Simulation summary

We ran HSE on hexagonal BaRbSb (P6_3/mmc) and found that its calculated least direct gap is 1.14 eV, its calculated band gap with spin-orbit coupling is 0.83 eV and its calculated least direct gap with spin-orbit coupling is 1.10 eV.

When monoclinic NpMnSr2O6 (P2_1/c) is calculated with HSE, the calculated least direct gap is 2.33 eV.

When Be2GeSiN4 (Pc) is calculated with HSE, the calculated least direct gap is 6.11 eV.

We ran HSE on KNiFe(PO4)2 (P21/c) and found that its calculated least direct gap is 3.67 eV.

When OsO4 (C2/c) is calculated with rVV10, the calculated least direct gap is 3.17 eV.

We ran r2SCAN+rVV10 on C14H10N2O5 (P21) and found that its calculated least direct gap is 2.42 eV.

When monoclinic AlSr3LiSb2Se2 (P2/m) is calculated with r2SCAN+rVV10, the calculated least direct gap is 0.94 eV.

When triclinic FeCu2SbO6 (P1) is calculated with r2SCAN+U, the calculated least direct gap is 0.82 eV and the calculated band gap with spin-orbit coupling is 0.77 eV.

When RbYGeSe3 (P21/m) is calculated with HSE, the calculated least direct gap is 1.59 eV and the calculated band gap with spin-orbit coupling is 1.51 eV.

When triclinic PtTeBr2 (P-1) is calculated with HSE, the calculated least direct gap is 1.52 eV, the calculated band gap with spin-orbit coupling is 1.12 eV and the calculated least direct gap with spin-orbit coupling is 1.46 eV.

We ran HSE on Y2O2Se (P63/mmc) and found that its calculated least direct gap is 3.20 eV, its calculated band gap with spin-orbit coupling is 2.95 eV and its calculated least direct gap with spin-orbit coupling is 3.05 eV.

When rhombohedral InScSe2 (R-3m) is calculated with HSE, the calculated least direct gap is 1.45 eV and the calculated band gap with spin-orbit coupling is 0.46 eV.